rhombohedral K3(B12H12)Br (R-3m, rhombohedral)
functional: r²SCAN shifted to the HSE06 gap
n(0): 1.77
ion-clamped dielectric constant: 3.12
refractive index n (λ = 589 nm): 1.79
long-wavelength birefringence: 0.007
optical anisotropy Δn (589 nm): 0.008
Abbe number Vd: 41

tetragonal KBa2Cr2F11 (I4/mmm, tetragonal)
functional: r²SCAN+U shifted to the HSE06 gap
n(0): 1.48
ion-clamped dielectric constant: 2.20
refractive index n (λ = 589 nm): 1.49
long-wavelength birefringence: 0.006
optical anisotropy Δn (589 nm): 0.006
Abbe number Vd: 78